DFT results

[r²SCAN+rVV10] C8H10N14O4 (P-1): effective electron mass in the a direction = 1.3 m0
[r²SCAN+rVV10] I4/mcm Mo5Ge3(110) on R-3c GaF3(10-14) (remark: this method failed a lab check: work of separation): work of separation = 1.75 J/m^2
[r²SCAN+rVV10 with HSE06 band edges] monoclinic K2TeI6 (P21/c), Sr-for-K substitution (remark: further charges may be stable): spectral width of the emission at T = 300 K (h⁺ capture, initial q = 0) = 0.44 eV
[r²SCAN+rVV10] triclinic TaSbF10 (P-1): Ta RMS displacement per axis at 0 K = 0.036 Å, Sb RMS displacement per axis at 0 K = 0.037 Å, F RMS displacement per axis at 0 K = 0.070 Å
[r2SCAN] hexagonal Mg3RhAl3Si2 (P-62m): EFG tensor eigenvalue V_zz for Mg = -0.70 ×10²¹ V/m², Mg quadrupolar asymmetry parameter η_Q = 0.27, unsigned quadrupole coupling constant (QCC) of Mg = 3.38 MHz, position of the highest-frequency peak in the magnesium NQR spectrum = 0.999 MHz, EFG tensor eigenvalue V_zz for Rh = 4.96 ×10²¹ V/m², Rh quadrupolar asymmetry parameter η_Q = 0.00
[r²SCAN with HSE06 band edges] CdNi on a-SiO2 (remark: a learned potential made the glass; doubtful): hole Schottky barrier = 5.419 eV
[r2SCAN] monoclinic La2BC2 (C2/m): Re(ε) at 633 nm = 2.8, optical dielectric constant (imaginary part, 633 nm) = 4.5
[r2SCAN] hexagonal Ti4SnC2S (P-6m2): C11 = 295 GPa, C12 = 85.8 GPa, C13 = 91.9 GPa, C33 = 314 GPa, C44 = 122 GPa
[r2SCAN] a-Ti66N34 (remark: a learned potential made the glass): volumetric mass density = 4.799 g/cm3, CN_avg = 10.57, average distance between bonded atoms = 2.616 Å, formation energy = -1.150 eV atom⁻¹
[r2SCAN] rhombohedral RbAg2RhF6 (R-3), +1.6% biaxial (11-20) strain at constant perpendicular cell length: softest optical mode frequency at q = 0 (negative if unstable) = 59.80 1/cm, direction-averaged optical dielectric constant = 2.788, direction-averaged n(0) = 1.670
[HSE06+SOC] trigonal AgMgGaF6 (P-31c), n-type carriers: Seebeck coefficient α for a doping density of 1e+18/cm³ at 300 K = -412 μV/K, Seebeck coefficient α for a doping density of 1e+19/cm³ at 300 K = -219 μV/K, Seebeck coefficient α for a doping density of 1e+20/cm³ at 300 K = -70 μV/K
[r²SCAN+rVV10] rhombohedral PaTa6Cl18 (R-3): C11 = 38.3 GPa, C12 = 5.2 GPa, C13 = 12.4 GPa, C33 = 46.3 GPa, C44 = 18.1 GPa, C14 = -6.1 GPa
[r2SCAN] Au3Al (Pm-3m): volume per atom = 16.8 A^3/atom
[TASK] orthorhombic TiSi3C4 (Amm2) (remark: doubtful): hole effective mass (harmonic mean over directions) = 1.345 m0
[r2SCAN] orthorhombic Mg2ZnAl (Pmmm): plasma energy = 8.54 eV, root-mean-square Fermi velocity = 12.3 ×10⁵ m/s, electrical resistivity times electron MFP = 8.62 ×10⁻¹⁶ Ω m², minimum plasma frequency = 8.24 eV, ω_p,max = 8.71 eV, product of bulk resistivity and mean free path (ρ_0λ) along the optimal axis = 8.24 ×10⁻¹⁶ Ω m²
[r2SCAN] orthorhombic Mg6GaSi (Amm2): interband imaginary permittivity ε″ at 3 eV = 11, interband imaginary permittivity ε″ at 5 eV = 2.1
[r2SCAN] Ba6MgIn5 (Cmmm): enthalpy of formation = -0.45 eV atom⁻¹
[r2SCAN] monoclinic K3BiZn2O6 (C2/m): E above hull = 32 meV/atom, crystal binding energy relative to isolated atoms = 3.54 eV atom⁻¹, ρ_calc = 5.60 g/cm3, formation energy with SOC = -1.432 eV atom⁻¹
[r²SCAN+rVV10] monoclinic C7H6N4Zn (C2/c): 1s orbital population per H atom (occupied states) = 0.7, barycentre of the filled part of the H 1s band referenced to the valence band edge E_v = -6.03 eV
[HSE03] Co2Pt2Cu3 (C2/m), -0.75% biaxial strain in the (001) plane: calculated VBM–CBM gap = 0.00 eV
[r2SCAN] monoclinic MgCu3P2 (C2/m): C_abs/V of a small sphere in water (400–700 nm) = 10 μm²/μm³, C_abs/V of a small sphere in water (700–1350 nm) = 6.1 μm²/μm³
[r2SCAN] orthorhombic Ba2La2O5 (Pnma): nearest-neighbour La–O distance = 2.25 Å, nearest-neighbour Ba–O distance = 2.64 Å
[r²SCAN+rVV10] K2PbNp3S8 (R3m): E above hull = 101 meV/atom, crystal binding energy relative to isolated atoms = 4.72 eV atom⁻¹, ρ_calc = 4.86 g/cm3, formation energy with SOC = -1.531 eV atom⁻¹
[DD-RSH-CAM] CuScHfS4 (Imma), Cu vacancy: trap level E_t − E_v (0/-) = 0.01 eV, trap depth E_c − E_t (0/-) = 1.18 eV
[r²SCAN+U] monoclinic BaCaCrF7 (P2/c), 300 K: lattice contribution to the thermal conductivity = 1.3 W/(m·K), isotopically pure lattice thermal conductivity = 1.3 W/(m·K), lattice thermal conductivity κ_L for 100 nm grains = 1.2 W/(m·K), phonon thermal diffusivity D_ph = 0.52 mm²/s, C_V = 2.52 MJ/(m³ K), anharmonic phonon line width in % of frequency (heat-capacity-weighted average) = 4.1
[r2SCAN] CaLuSe2 (R-3m): density of states within about 0.2 eV of the Fermi energy = 0.339 states/eV per atom, mean magnitude of the group velocity on the Fermi surface = 6.784 10⁵ m/s, Drude ħω_p (rms average over x, y and z) = 4.658 eV, Drude ħω_p (ab-plane component) = 4.984 eV, intraband plasma frequency ω_p (E ∥ c) = 3.927 eV, orientation-averaged ρλ product = 17.77 10⁻¹⁶ Ω m²
[r²SCAN+rVV10] orthorhombic Ba2BiMgSe5 (Cmc21): unsigned quadrupole coupling constant (QCC) of Mg = 8.85 MHz, position of the highest-frequency peak in the magnesium NQR spectrum = 2.66 MHz
[r2SCAN] orthorhombic CaAg2Sb2 (Cmcm): Ca 3d partial density of states at the Fermi level per eV per Ca atom = 0.28, Ag 4d partial density of states at the Fermi level per eV per Ag atom = 0.076, Sb 5s partial density of states at the Fermi level per eV per Sb atom = 0.019, Sb 5p partial density of states at the Fermi level per eV per Sb atom = 0.56
[r²SCAN+SOC] trigonal Ta2Zr2CN (P3m1): density of states within about 0.2 eV of the Fermi energy = 0.546 states/eV per atom
[r²SCAN+rVV10] La2GeI2 (R-3m): m_e* = 0.48 m0
[r2SCAN] orthorhombic Rb2PdF2Br2 (Pmm2), keeping the Rb2PdF2Cl2 lattice: calculated VBM–CBM gap = 1.41 eV
[r²SCAN+rVV10] tetragonal Ga2AsP(100) [zincblende (110)] on trigonal Se(10-10): work of separation = 0.44 J/m^2, minimum interfacial distance = 2.28 Å, interface dipole potential = 0.13 eV